formula; space group; theory; result
monoclinic PbSnSTe; Cm, no. 8; PBEsol; "volume of the conventional unit cell 225.4 Å³; number of formula units Z 2"
tetragonal Pa2Sb; I4/mmm, no. 139; r2SCAN; volume of the conventional unit cell (12 atoms) 320.0 Å³
Sc7SiS5; Cmcm; r2SCAN; "volume of the conventional unit cell 960.4 Å³; number of formula units Z 4"
monoclinic FrRbCu2Te2; Cm, no. 8; r2SCAN+rVV10; "volume of the conventional unit cell 404.7 Å³; number of atoms in the cell 12; volume per atom 33.73 Å³"
orthorhombic Cu4CdHgSn2Te8; Amm2, no. 38; r2SCAN; "volume of the conventional unit cell 969.1 Å³; number of formula units Z 2; volume per atom 30.29 Å³"
monoclinic Mn2VO9; P2_1, no. 4; r2SCAN+U+rVV10; "volume of the conventional unit cell (Z = 2) 325.0 Å³; volume per atom 13.54 Å³"
bilayer ruthenate Ca3Ru2O7; -; r2SCAN; "volume of the conventional unit cell 579.8 Å³; number of atoms in the cell 48"
orthorhombic LaPdGe2; Immm, no. 71; r2SCAN; "volume of the conventional unit cell 670.7 Å³; number of formula units Z 8; volume per atom 20.96 Å³"
orthorhombic LaWO4; Cmmm, no. 65; HSE06; volume of the conventional unit cell (Z = 2) 172.0 Å³
Si11C; Pm; Tersoff (force field); "volume of the conventional unit cell 215.5 Å³; number of atoms in the cell 12"
rhombohedral MgFeO3; R-3, no. 148; PBEsol; volume of the conventional unit cell (hexagonal axes, Z = 6) 282.2 Å³
orthorhombic Zr4Co2Cd2In3; Pbam, no. 55; r2SCAN; "volume of the conventional unit cell 438.2 Å³; number of formula units Z 2"
C9H4ClErN2O8; P-1; r2SCAN+rVV10; volume of the conventional unit cell (Z = 2) 554.0 Å³
Ta6PdAu; P4/mmm; EAM (force field); "volume of the conventional unit cell 289.8 Å³; number of formula units Z 2"
HfSnSi2CGe3; Cm; HISS; "volume of the conventional unit cell 318.8 Å³; number of atoms in the cell 16; volume per atom 19.93 Å³"
tetragonal Sc3Ga2N5; I-4m2, no. 119; SevenNet-l3i5 (machine-learned potential); "volume of the conventional unit cell 270.7 Å³; number of formula units Z 2"
monoclinic PdFe2; C2/c, no. 15; PBEsol; volume of the conventional unit cell (Z = 4) 151.8 Å³
tetragonal ZrTi2AlIn2; I4/mmm, no. 139; PBEsol; "volume of the conventional unit cell (24 atoms) 444.7 Å³; volume per atom 18.53 Å³"
rhombohedral CoWF6; R-3, no. 148; PBEsol; "volume of the conventional unit cell (hexagonal axes) 322.1 Å³; number of formula units Z 3"
RbInSiO4; R-3; r2SCANh; volume of the conventional unit cell (hexagonal axes, 42 atoms) 765.7 Å³
tetragonal NaHgAs; P4/nmm, no. 129; LAK; volume of the conventional unit cell (Z = 2) 152.2 Å³
cubic Ba2RuIrGa6; Fm-3m, no. 225; r2SCAN; volume of the conventional unit cell (40 atoms) 905.6 Å³
tetragonal EuHBr; P4/nmm, no. 129; PBEsol; "volume of the conventional unit cell 116.2 Å³; number of formula units Z 2"
Heusler VMn2Al; Fm-3m; SevenNet-l3i5 (machine-learned potential); "volume of the conventional unit cell 196.5 Å³; number of atoms in the cell 16"